Compound	Symmetry	Case	Theory	Remark	Result	experiment
LaBaS₂	#166	-	r2SCAN+rVV10	-	energy above hull 27 meV/atom; cohesive energy 5.58 eV/atom; states at Fermi level 0.41 per eV per atom; unenhanced Sommerfeld coefficient 3.84 mJ/(mol K²); density 4.99 g/cm³	-
Ba₄O₃F	#221	-	r2SCAN meta-GGA	-	energy above hull 85 meV/atom; cohesive energy 4.97 eV/atom; states at Fermi level 0.24 per eV per atom; unenhanced Sommerfeld coefficient 4.40 mJ/(mol K²); density 6.06 g/cm³	-
cobalt aluminide (CoAl)	#166	-	DFT (PBEsol)	-	mean linear thermal expansion coefficient at 300 K 9.195 10⁻⁶/K; mean Grüneisen parameter at 300 K 1.676; heat capacity at constant pressure at 300 K 43.92 J/(mol K); entropy at 298.15 K 42.68 J/(mol K)	CoAl (cubic, Pm-3m): standard entropy 54.4 J/(mol K) (298 K)
dicobalt nitride (Co2N)	#162	-	PBEsol+DMFT	-	electronic heat capacity coefficient γ 14.628 mJ/(mol K²)	-
GaCrVC	#164	-	PBEsol+DMFT	-	electronic heat capacity coefficient γ 6.616 mJ/(mol K²)	-
Ir4Ga3Al	P4/mmm	-	r2SCAN meta-GGA	-	energy above hull 11 meV/atom; cohesive energy 5.65 eV/atom; states at Fermi level 0.25 per eV per atom; unenhanced Sommerfeld coefficient 4.64 mJ/(mol K²); density 15.18 g/cm³; formation energy with spin-orbit coupling -0.551 eV/atom	-
Heusler GaFe₂Ti	-	-	PBEsol+DMFT	-	electronic heat capacity coefficient γ 18.652 mJ/(mol K²)	-
Fe₃MnSi₄	#146	under biaxial strain of +1.6% in the (0001) plane	PBEsol+DMFT	-	electronic heat capacity coefficient γ 31.056 mJ/(mol K²)	-
Ta4FeCo	I422	-	r2SCAN meta-GGA	-	energy above hull 46 meV/atom; cohesive energy 6.95 eV/atom; states at Fermi level 0.68 per eV per atom; unenhanced Sommerfeld coefficient 9.54 mJ/(mol K²); density 14.9 g/cm³; formation energy with spin-orbit coupling -0.091 eV/atom	-
AlBiBaO₄	#11	-	r2SCAN meta-GGA	-	isochoric heat capacity (50 K) 39.9 J/(mol K); isochoric heat capacity (100 K) 72.8 J/(mol K); isochoric heat capacity (200 K) 113.4 J/(mol K); isochoric heat capacity (298 K) 136.5 J/(mol K); isochoric heat capacity (600 K) 162.4 J/(mol K); isochoric heat capacity (1000 K) 170.1 J/(mol K)	-
ordered Mo₀.₅W₀.₅Ir₂Ga	#123	-	PBEsol+DMFT	-	electronic heat capacity coefficient γ 3.448 mJ/(mol K²)	-
Y2Pt3CuGe4	P-4m2	-	r2SCAN meta-GGA	-	energy above hull 1 meV/atom; cohesive energy 5.32 eV/atom; states at Fermi level 0.42 per eV per atom; unenhanced Sommerfeld coefficient 10.0 mJ/(mol K²); density 10.25 g/cm³; formation energy with spin-orbit coupling -0.840 eV/atom	-
Sn₂BaO₅	#55	-	PET-MAD, harmonic, at constant volume, on a structure that the potential relaxed and DFT didn't	-	harmonic heat capacity at 298 K by a learned potential 157.6 J/(mol K)	-
fergusonite YNbO4	C2/c	-	DFT (PBEsol)	-	mean linear thermal expansion coefficient at 300 K 8.090 10⁻⁶/K; mean Grüneisen parameter at 300 K 1.422; heat capacity at constant pressure at 300 K 115.14 J/(mol K); entropy at 298.15 K 111.30 J/(mol K)	-
GaMn₄C₂As	#187	pressurized to 3 GPa	PBEsol+DMFT	-	electronic heat capacity coefficient γ 147.84 mJ/(mol K²)	-
ZnSrAsF	#129	-	r2SCAN meta-GGA	-	isochoric heat capacity (50 K) 29.6 J/(mol K); isochoric heat capacity (100 K) 64.0 J/(mol K); isochoric heat capacity (200 K) 87.6 J/(mol K); isochoric heat capacity (298 K) 94.0 J/(mol K); isochoric heat capacity (600 K) 98.4 J/(mol K); isochoric heat capacity (1000 K) 99.2 J/(mol K)	-
amorphous IZO (In:Zn = 73:27)	-	-	r2SCAN+rVV10	a learned potential made the glass	vibrational entropy at 300 K 2.78 k_B per atom; zero-point energy 58.7 meV/atom	-
AgIn with Pb on 4 of 10 In sites	-	-	r2SCAN meta-GGA	it fails the test of stability	volume change on forming from the elements -1.35 %; heat of formation 0.0464 eV/atom; energy above competing phases 0.089 eV/atom	-
AgNb14O36	Immm	-	r2SCAN meta-GGA	-	energy above hull 19 meV/atom; cohesive energy 6.59 eV/atom; states at Fermi level 0.07 per eV per atom; unenhanced Sommerfeld coefficient 8.2 mJ/(mol K²); density 4.58 g/cm³	-
Zr2Co3Pt3	Pmmm	-	r2SCAN meta-GGA	-	energy above hull 99 meV/atom; cohesive energy 5.97 eV/atom; states at Fermi level 0.30 per eV per atom; unenhanced Sommerfeld coefficient 5.60 mJ/(mol K²); density 13.33 g/cm³; formation energy with spin-orbit coupling -0.630 eV/atom	-
Ga₃PdLaGe	#107	-	r2SCAN meta-GGA	-	energy above hull 51 meV/atom; cohesive energy 4.04 eV/atom; states at Fermi level 0.35 per eV per atom; unenhanced Sommerfeld coefficient 4.98 mJ/(mol K²); density 7.23 g/cm³	-
PdRhTiGe	#119	-	r2SCAN meta-GGA	-	energy above hull 78 meV/atom; cohesive energy 5.20 eV/atom; states at Fermi level 0.66 per eV per atom; unenhanced Sommerfeld coefficient 6.24 mJ/(mol K²); density 9.47 g/cm³	-
MgCd7O8	P3m1	-	r2SCAN meta-GGA	-	isochoric heat capacity (50 K) 101 J/(mol K); isochoric heat capacity (100 K) 174 J/(mol K); isochoric heat capacity (200 K) 282 J/(mol K); isochoric heat capacity (298 K) 334 J/(mol K); isochoric heat capacity (600 K) 381 J/(mol K); isochoric heat capacity (1000 K) 392 J/(mol K)	-
CuPt₃Ca₃As₄	#47	-	r2SCAN meta-GGA	-	energy above hull 53 meV/atom; cohesive energy 4.46 eV/atom; states at Fermi level 0.23 per eV per atom; unenhanced Sommerfeld coefficient 6.1 mJ/(mol K²); density 8.21 g/cm³; formation energy with spin-orbit coupling -0.926 eV/atom	-